Ni<sub>8</sub>Ru (I4/mmm, no. 139) was studied in DFT-r2SCAN, where its compression modulus equals 221 GPa. MgY<sub>3</sub>C (Pm-3m, no. 221) (ε_[110] = +2%, uniaxial) was studied in DFT-r2SCAN, where its mass density equals 4.002 g/cc, its nearest-neighbor distance averaged over all atoms equals 2.703 Å, its distance from yttrium to the closest atom in its first coordination shell equals 2.475 Å, its largest Y–ligand distance in the first coordination shell equals 2.521 Å and its mean strain normal to the load axis equals -0.495 %. CrF<sub>5</sub> (chromium pentafluoride) (P2<sub>1</sub>2<sub>1</sub>2<sub>1</sub>, no. 19) was studied in r2SCAN+U+rVV10, where its Néel temperature equals 7.7 K, its T<sub>MF</sub> equals 12 K, its Curie-Weiss temperature θ<sub>CW</sub> equals 2.5 K, its magnon energy bandwidth equals 9.2 meV, its max. magnon speed equals 1.6 km s⁻¹ and its lowest spin-wave speed c<sub>min</sub> equals 0.97 km s⁻¹. Within DFT-HSE06, Cs<sub>2</sub>Mn<sub>3</sub>S<sub>4</sub> (Ibam, no. 72) is found to have a theoretical E<sub>g</sub>^dir of 3.55 eV. SrMg2CrH8 (P-3m1) was studied in r2SCAN + spin-orbit coupling, where its spin magnetisation equals 0.19 T. Sr<sub>2</sub>InN (P2<sub>1</sub>/m, no. 11) was studied in r2SCAN+rVV10, where its free-carrier plasma frequency equals 3.24 eV, its √⟨v_F²⟩ equals 6.78 ×10⁵ m/s, its ρ·λ equals 36.8 ×10⁻¹⁶ Ω m², its plasma frequency along the direction where it is lowest equals 0.34 eV, its maximum Drude plasma frequency equals 4.40 eV and its figure of merit ρλ along the optimal transport axis equals 20.9 ×10⁻¹⁶ Ω m². Sr<sub>6</sub>CaH<sub>12</sub> (R-3, no. 148) was studied in DFT-r2SCAN, where its minimum Ca–H interatomic distance equals 2.33 Å and its minimum Sr–H interatomic distance equals 2.46 Å. BaCu<sub>2</sub>Sn<sub>2</sub> (I4/mmm, no. 139) was studied in DFT-r2SCAN, where its heat of formation equals -0.36 eV/atom. LiNO3 (R-3c) (at 300 K) was studied in DFT-r2SCAN, where its isochoric volumetric heat capacity equals 2.77 MJ/(m³ K). MnScIrO<sub>6</sub> (P-31c, no. 163) (at 600 kelvin) was studied in r2SCAN+U, where its median MFP of heat-carrying phonons equals 11 nm, its median group velocity of heat-carrying phonons equals 3.3 km s⁻¹ and its median phonon lifetime (heat-carrying modes) equals 3.3 ps. Within DFT-r2SCAN, ZrTiGa (P4/nmm, no. 129) is found to have a Bader volume averaged over Zr sites of 16.9 Å3, a Bader volume averaged over Ti sites of 14.2 Å3 and a Bader volume averaged over Ga sites of 25.0 Å3. ZrPd (Cmcm, no. 63) was studied in DFT-r2SCAN, where its color coordinate L* equals 77, its CIELAB a* (+ red, − green) equals 1, its CIELAB b* equals 6 and its CIELAB chroma C* equals 7. PbGd2Si2S8 (Cc) was studied in DFT-r2SCAN, where its minimum Si–S interatomic distance equals 2.11 Å, its minimum Gd–S interatomic distance equals 2.73 Å and its minimum Pb–S interatomic distance equals 2.83 Å. Within DFT-r2SCAN, Y5BiS4 (C2/m) is found to have an imaginary dielectric function ε<sub>2</sub> (interband only) at 3 eV of 5.5 and an imaginary dielectric function ε<sub>2</sub> (interband only) at 5 eV of 5.3. The (110) surface of Ti2TaO6 (P42nm) (ending in 3 O over Ti4Ta2O6, from the bulk band edges) was studied in r2SCAN+U, where its surface ionization potential equals 5.15 eV. K<sub>3</sub>Ta<sub>3</sub>O<sub>6</sub>(BO<sub>3</sub>)<sub>2</sub> (P-62m, no. 189) was studied in DFT-HSE06, where its theoretical E<sub>g</sub>^dir equals 4.39 eV and its theoretical energy gap including spin-orbit interaction equals 4.21 eV. Experimentally, it has a band gap of 4.0 eV (powder, polymerisable complex gel synthesis) and a band gap of 4.1 eV (powder, solid-state synthesis, later study). Within DFT-r2SCAN, Y3Au2Zn2Si4 (Immm) is found to have a number of electrons in occupied 4d states per Y atom of 2.3, a centroid of the occupied Y 4d PDOS (E<sub>F</sub> = 0) of -2.48 eV, a number of electrons in occupied 5d states per Au atom of 9.6, a centroid of the occupied Au 5d PDOS (E<sub>F</sub> = 0) of -5.73 eV, a number of electrons in occupied 3d states per Zn atom of 9.9 and a centroid of the occupied Zn 3d PDOS (E<sub>F</sub> = 0) of -7.97 eV. Within DFT-r2SCAN, SrTb2S4 (Pnma) (at 600 K) is found to have an upper cut-off frequency enclosing 50% of the integrated spectral thermal conductivity κ(ω) for 100 nm grains of 49 cm-1 and an upper cut-off frequency enclosing 90% of the integrated spectral thermal conductivity κ(ω) for 100 nm grains of 115 cm-1. Zr<sub>5</sub>MoRu<sub>4</sub> (P4/mmm, no. 123) was studied in DFT-r2SCAN, where its imaginary dielectric function ε<sub>2</sub> (interband only) at 0.5 eV equals 51, its imaginary dielectric function ε<sub>2</sub> (interband only) at 0.75 eV equals 33, its imaginary dielectric function ε<sub>2</sub> (interband only) at 1 eV equals 23, its imaginary dielectric function ε<sub>2</sub> (interband only) at 1.25 eV equals 25, its imaginary dielectric function ε<sub>2</sub> (interband only) at 1.5 eV equals 30 and its imaginary dielectric function ε<sub>2</sub> (interband only) at 2 eV equals 24. Within r2SCAN+rVV10, alpha-PbSnF4 (P4/nmm) is found to have an elastic tensor component C<sub>11</sub> of 106 GPa, an elastic tensor component C<sub>12</sub> of -1.7 GPa, an elastic tensor component C<sub>13</sub> of 30.5 GPa, an elastic tensor component C<sub>33</sub> of 35.5 GPa, an elastic tensor component C<sub>44</sub> of 6.6 GPa and an elastic tensor component C<sub>66</sub> of 12.1 GPa. Ca<sub>4</sub>TiTa<sub>3</sub>N<sub>8</sub> (R-3m, no. 166) was studied in DFT-r2SCAN, where its Ta quadrupolar coupling magnitude equals 309 MHz and its highest nuclear quadrupole resonance frequency of tantalum equals 66.2 MHz. Within r2SCAN+rVV10, PbIBr (Pnma) is found to have a CBM effective mass of 0.46 m₀. NiSiGe (Pmn2<sub>1</sub>, no. 31) was studied in DFT-HSE06, where its volume per atom equals 14.3 Å^3/atom. Within DFT-r2SCAN, Mg<sub>14</sub>NbSb (Amm2, no. 38) is found to have a Sb quadrupolar coupling magnitude of 123 MHz and a highest nuclear quadrupole resonance frequency of antimony of 36.6 MHz. the In<sub>2</sub>Ge<sub>2</sub>O<sub>7</sub>(010) (C2/m)/HfO<sub>2</sub>(001) (P4<sub>2</sub>/nmc) heterojunction was studied in r2SCAN+rVV10 with HSE06 band edges, where its band offset VBM(In<sub>2</sub>Ge<sub>2</sub>O<sub>7</sub>) − VBM(HfO<sub>2</sub>) equals 0.15 eV and its band offset CBM(In<sub>2</sub>Ge<sub>2</sub>O<sub>7</sub>) − CBM(HfO<sub>2</sub>) equals -2.28 eV. KTl2TbCl6 (P2_1/c) was studied in r2SCAN+rVV10 (remark: 4f levels left out), where its energy above the convex hull equals 31 meV/atom, its mass density equals 4.47 g/cc and its heat of formation with spin-orbit effects included equals -2.019 eV/atom. Within DFT-HSE06, CaSc<sub>2</sub>S<sub>4</sub>(1 0 0) surface (Pnma, no. 62) (top layer Ca, then S, from the bulk band edges) is found to have a surface ionization potential of 5.44 eV. NbMo6Cr (Amm2) was studied in DFT-r2SCAN, where its worst-axis ρ<sub>0λ</sub> equals 10.4 ×10⁻¹⁶ Ω m² and its spin polarization of the current equals -13 %. TlSmP2Se6 (P21) was studied in r2SCAN+rVV10, where its elastic tensor component C<sub>46</sub> equals 2.3 GPa. Within PBEsol+DMFT, Ca<sub>3</sub>CoC<sub>4</sub> (C2/m, no. 12) is found to have a maximum long-time d-shell magnetic moment in the paramagnetic phase of 0.422 μB, a largest instantaneous d-electron local moment of 1.373 μB and a quasiparticle mass enhancement of 1.791. CsRb2LiO2 (Pnnm) was studied in r2SCAN+rVV10, where its energy offset between the first and second valence bands equals 0.00 eV. Li<sub>3</sub>Pt<sub>2</sub>Ge<sub>2</sub> (R-3m, no. 166) was studied in DFT-r2SCAN, where its imaginary dielectric function ε<sub>2</sub> (interband only) at 3 eV equals 6.7 and its imaginary dielectric function ε<sub>2</sub> (interband only) at 5 eV equals 6.6.